CaY2O2 (I4/mmm), (100) face, 9.7-Å-thick slab by DFT (r2SCAN) -> work function 2.51 eV
Tl2Mn3F8 (C2/m) by r2SCAN+U -> ⟨V_Bader⟩(Tl) 32.8 Å³, ⟨V_Bader⟩(Mn) 10.3 Å³, ⟨V_Bader⟩(F) 16.1 Å³
PbBe3S3Se (Pmm2) by mBEEF -> V/N 18.9 A^3/atom
Ba2HfTiO6 (P4mm) by DFT (r2SCAN) -> refractive index for light polarized perpendicular to the c axis 2.207, refractive index for light polarized along the c axis 2.136
orthorhombic distrontium germanide (Pnma), at the lattice parameters of Sr2Si by DFT (r2SCAN) -> direction-averaged hole mass mh (harmonic mean) 0.371 mₑ
Ba2ScTaSe6 (Fm-3m) by r2SCAN+rVV10 -> V/N 27.3 A^3/atom
NiSnBi (R-3m) by r2SCAN+rVV10 -> absorption cross section per particle volume (C_abs/V) for a small sphere immersed in water, 400 to 700 nm 15 μm²/μm³, absorption cross section per particle volume (C_abs/V) for a small sphere immersed in water, 700 to 1350 nm 4.9 μm²/μm³
YBiNi2O6 (R3) by r2SCAN+U -> heat capacity per unit mass at constant volume and 298 K 0.388 J/(g K)
zinc-blende indium phosphide, (Mg_In–S_P) defect complex by hybrid DFT (HSE06) -> pair binding energy for Fermi energy at the valence band edge (> 0 is attractive) 0.61 eV, pair binding energy for Fermi energy at mid-gap (> 0 is attractive) 0.61 eV, pair binding energy for Fermi energy at the conduction band edge (> 0 is attractive) 0.61 eV, pair binding energy for neutral pair from neutral constituents (> 0 is attractive) 1.96 eV
Ba2In15Sn2 (R-3m) by DFT (r2SCAN) -> Fermi-level density of states 0.43 per eV per atom
FeNi3Zn2 (P4/mmm) by DFT (r2SCAN) -> electric field gradient Vzz at Fe 2.10 ×10²¹ V/m², EFG asymmetry parameter η at the Fe site 0.00, electric field gradient Vzz at Zn -1.30 ×10²¹ V/m², EFG asymmetry parameter η at the Zn site 0.00, absolute value of eQV_zz/h at the zinc nucleus 3.85 MHz, highest-frequency Zn NQR line 1.15 MHz
ScHfGa4 (Immm) by DFT (r2SCAN) -> average interband ε₂ between 800 and 2500 nm 32
monoclinic tungsten(VI) oxide (P21/c), point defect Cl_O, Wyckoff position 4e (0.22, 0.04, 0.51), at the chemical potential limit most favorable to the defect by r2SCAN with HSE06 band edges (remark: further charges may be stable) -> E_f(q = +1, EF = E_VBM) -1.51 eV
MnPd6Cu5 (Cmmm) by DFT (r2SCAN) -> enthalpy of formation -0.22 eV atom⁻¹
Y2Ni3RhGa4 (P-4m2), (001) face, Ga termination above NiRh by DFT (r2SCAN) -> work function 4.52 eV
Hg2BeTe3 (Imm2), (010) face by DFT (r2SCAN) -> surface ionization potential (IP) 5.05 eV
CoNi4Rh4 (I4/mmm) by DFT (r2SCAN) -> calculated E_gap 0.00 eV
Zr4Au3 (I4/mmm) by DFT (r2SCAN) -> V/N 20.4 A^3/atom
LaN (100) (Fm-3m) on a Sb2S3 (100) (Pnma) substrate by r2SCAN+rVV10 with HSE06 band edges -> Ev(film) - Ev(substrate) 1.20 eV, Ec(film) - Ec(substrate) 0.0607 eV
Sr2MnSn2O8 (C2/m) by r2SCAN+U -> modulus of elasticity in shear 49.7 GPa, Young's modulus (Y) 131 GPa, Poisson coefficient 0.31, mass density 5.44 g/cm^3, bulk modulus B 114 GPa, universal elastic anisotropy (AU) 0.71
Zr3CoZn (Pmc21) by PET-OMat, harmonic, on a structure that the potential relaxed and DFT didn't -> wavenumber of the lowest-lying q = 0 optical phonon computed with an ML potential (negative for an unstable mode) 65 cm^-1, ω_max(Γ) (MLIP, no LO-TO splitting) 203 cm^-1, lowest vibrational wavenumber among modes that double the unit cell (machine-learned force field, negative when imaginary) -3 cm^-1, highest phonon frequency from a machine-learned interatomic potential 207 cm^-1
Sb2TeSe2 (R3m), CB electrons by HSE06 with spin–orbit coupling -> max. power factor/τ (T = 300 K) 6.3 ×10¹⁰ W/(m K² s), max. power factor/τ (T = 600 K) 28 ×10¹⁰ W/(m K² s), max. power factor/τ (T = 900 K) 59 ×10¹⁰ W/(m K² s)
Sr2CoWO6 (strontium cobalt tungstate) (P-1) by r2SCAN+U -> mean-field transition temperature TMF 34 K, asymptotic Curie temperature -35 K, bandwidth of the spin-wave dispersion 5.9 meV, spin-wave velocity vsw (maximum) 6.9 km/s, slowest magnon speed 0.47 km/s
AgAl3As2Te2 (P-4m2) by r2SCAN+rVV10 -> magnetic moment per atom 0.00 Bohr magnetons per atom